First-principles data

Within r2SCAN+rVV10, V3CrS8 (P-6m2) is found to have a cohesive energy of 4.54 eV/atom and a density of 3.70 g/cm³.

AcYbON (Pca2_1) was studied in DFT (r2SCAN), where its cohesive energy equals 5.51 eV/atom, its density equals 8.77 g/cm³ and its formation energy with spin-orbit coupling equals -2.217 eV/atom.

Within DFT (r2SCAN), HgCuRa2O4 (P4/mmm) is found to have a cohesive energy of 4.06 eV/atom, a density of 8.42 g/cm³ and a formation energy with spin-orbit coupling of -1.733 eV/atom.

Within AFQMC, KAgH2 (R3m) is found to have a cohesive energy of 1.829 eV/atom.